{"compound": "SrBr2F", "space_group": "I4/mmm", "method": "r2SCAN+rVV10", "mean atomic volume [Å³/atom]": 30}